DFT results

With r²SCAN, we obtain for intermetallic Ti6PdCu (space group Pm-3, cubic) a formation energy of -0.19 eV per atom. With r²SCAN, we obtain for intermetallic LaMnPt2 (space group R-3m, rhombohedral) a ⟨q_Bader⟩(La) of 1.66 e, a ⟨q_Bader⟩(Mn) of 0.85 e and a ⟨q_Bader⟩(Pt) of -1.26 e. Calculations on TlMgF3 fluoroperovskite with r²SCAN yield a shortest Mg–F bond length of 2.04 Å and a shortest Tl–F bond length of 2.89 Å. Calculations on S 2p3/2 in PtS (platinum sulfide) (space group P42/m, tetragonal) with HSE yield a BE relative to the VBM of 161.72 eV. With r²SCAN, we obtain for intermetallic CaZn4 (space group I4/mmm, tetragonal) (remark: metallic, and in good metals electrons carry most of the heat) an electronic part of the thermal conductivity at 300 K derived from the electrical resistivity via the W–F law of 60 W/(m·K), a ratio of bulk to shear moduli (K/G) of 3.56, a longitudinal speed of sound of 3.98 km/s, a transverse wave speed c_T of 1.80 km/s, a Debye velocity of 2.03 km/s, a θ_Debye of 228 K and a minimum lattice thermal conductivity κ_min of 0.60 W/(m·K). With r²SCAN, we obtain for Ag8TiS6 (space group Pna21) a principal EFG component V_zz at the Ti site of 1.95 ×10²¹ V/m², an EFG asymmetry parameter η at the Ti site of 0.45, an abs(C_Q) for Ti of 11.7 MHz and a frequency of the uppermost Ti NQR line of 2.45 MHz. With r²SCAN, we obtain for intermetallic HfMnIr2 (space group P4/mmm, tetragonal) a magnetization M of 0.00 μB per atom. With r²SCAN, we obtain for intermetallic La3Ir2Cu3 (space group Cmcm, orthorhombic) a La 5d PDOS per atom integrated over occupied states of 2.2, an occupied La 5d band center relative to the Fermi level of -2.55 eV, a La 4f PDOS per atom integrated over occupied states of 0.2, an occupied La 4f band center relative to the Fermi level of -2.03 eV, an Ir 5d PDOS per atom integrated over occupied states of 8.2 and an occupied Ir 5d band center relative to the Fermi level of -2.39 eV.